DFT results

| formula | symmetry | functional | result |
|---|---|---|---|
| Na2Au2TeSe | Amm2 | PBE | cell volume 315.8 Å³; number of formula units Z 2 |
| B20-type rhodium germanide | - | PBE | cell volume (8 atoms) 124.2 Å³ |
| monoclinic AuAg4Sn intermetallic | Pm | PBEsol | cell volume (6 atoms) 106.8 Å³ |
| tetragonal Y2Fe14B (yttrium iron boride) | P4_2/mnm | revPBE+D3 | cell volume (Z = 4) 875.2 Å³; volume per atom 12.87 Å³ |